Simulation summary

AuIn2 (space group Fm-3m) | MS2 | total magnetic moment per formula unit: 0.00 μB
La2Os2Cl (space group P-6m2) | r²SCAN | total magnetic moment per formula unit: 0.00 μB
Gd2RuCd (space group Fm-3m) | r²SCAN | total magnetic moment per formula unit: 14.37 μB
MgHgSe2 (space group P-4m2) | r²SCAN+rVV10 | total magnetic moment per formula unit: 0.00 μB